Computed values

| Compound | Space group | Theory | Remark | Result |
|---|---|---|---|---|
| In3Al4As7 | R3m | PET-OMat-S (machine-learned potential) | - | unit cell volume (hexagonal axes) 1093 Å³; number of atoms in the cell 42 |
| LiAgSiF6 | P-31c | DFT-r2SCAN | - | unit cell volume 221.4 Å³; number of formula units Z 2 |
| CaCl2-type CaBr2 | Pnnm | PW91 | - | unit cell volume (6 atoms) 201.0 Å³ |
| BaCdSbF | P4/nmm | r²SCAN+rVV10 | - | unit cell volume (8 atoms) 204.0 Å³ |
| TeAs2 | P-3m1 | r²SCAN+D3(BJ) | - | unit cell volume 222.2 Å³; number of atoms in the cell 9 |
| K2Pd2PtTe4 | C2/m | DFT (LDA) | doubtful: it relaxed to a cell whose proportions differ from the given one's by over 8% | unit cell volume 489.0 Å³; number of formula units Z 2 |
| Cs2AuCl | R3m | DFT-HSE06 | - | unit cell volume (hexagonal axes) 565.4 Å³; number of formula units Z 3; volume per atom 47.11 Å³ |
| MoReS4 | P-6m2 | PBE+D3(BJ) | - | unit cell volume 102.1 Å³; number of atoms in the cell 6 |
| AgIr(SO4)2 | C2/m | DFT-HSE06 | - | unit cell volume 315.1 Å³; number of formula units Z 2; volume per atom 13.13 Å³ |
| GeS2 | Ibam | PBE+D3(BJ) | - | unit cell volume 305.0 Å³; number of formula units Z 4 |
| Tm2S3 | Ia-3 | DFT-PBE | - | unit cell volume 1978 Å³; number of atoms in the cell 80 |
| AgSbTe | C2/m | r²SCAN+rVV10 | - | unit cell volume (Z = 4) 366.4 Å³ |
| Ag2TaNbO6 | R3 | PET-OMat-S+D3(BJ) (machine-learned potential) | - | unit cell volume (hexagonal axes) 369.1 Å³; number of formula units Z 3 |
| Cr7C3 | Pnma | PET-OMat (a learned potential that was trained on PBE), at its own relaxed structure and not DFT's | - | unit cell volume (Z = 4) 374.4 Å³ |
| Fe5CoPd4 | Cmmm | MACE-MPA-0 (machine-learned potential) | - | unit cell volume (Z = 2) 270.8 Å³ |
| Ta3Nb4W | P4/mmm | DFT-r2SCAN | - | unit cell volume (8 atoms) 141.5 Å³; volume per atom 17.69 Å³ |
| Co5AsO8 | R-3m | r²SCAN+U | - | unit cell volume (hexagonal axes, Z = 3) 438.9 Å³ |
| Sr2YPt4Sn3 | P-4m2 | DFT-r2SCAN | - | unit cell volume (Z = 1) 239.5 Å³ |
| Chevrel-phase SmMo6S8 | - | DFT-r2SCAN | - | unit cell volume (hexagonal axes, Z = 3) 828.0 Å³ |
| AgHg6InSi4O4F24 | P1 | DFT-r2SCAN | - | unit cell volume (40 atoms) 486.8 Å³ |
| VOsB4 | Pmma | DFT-PBE | - | unit cell volume 105.7 Å³; number of atoms in the cell 12 |
| ZnGeAs2 | P-4m2 | SevenNet-l3i5 (machine-learned potential) | - | unit cell volume 94.42 Å³; number of formula units Z 1 |
| Mg5YAg6 | P2/m | PET-OMat-S (machine-learned potential) | - | unit cell volume 236.4 Å³; number of formula units Z 1 |
| Ge4As7N | R3 | PET-OMat-S (machine-learned potential) | - | unit cell volume (hexagonal axes, Z = 3) 732.2 Å³ |
| FeTiSnO6 | P-421m | r²SCAN+U+rVV10 | - | unit cell volume (Z = 8) 779.8 Å³; volume per atom 10.83 Å³ |
| CoHf2Se6 | C2/m | r²SCAN+rVV10 | - | unit cell volume (18 atoms) 394.9 Å³ |
| Li3CuO2 | Ibam | DFT-r2SCAN | - | unit cell volume 219.8 Å³; number of formula units Z 4 |
| Sc3ZnAl3Ge2 | P-62m | DFT-r2SCAN | - | unit cell volume (Z = 1) 158.0 Å³ |
| Pt6Ge2Si | P-62m | DFT (LDA) | - | unit cell volume (Z = 1) 132.4 Å³ |
| ZnAuSb | P63mc | DFT-PBEsol | - | unit cell volume (Z = 2) 127.9 Å³ |
| RbKCl2 | Fm-3m | DFT-PBEsol | - | unit cell volume 442.2 Å³; number of formula units Z 4 |
| Pd3AuBiSn | P3m1 | MACE-MPA-0 (machine-learned potential) | - | unit cell volume (Z = 1) 113.3 Å³; volume per atom 18.88 Å³ |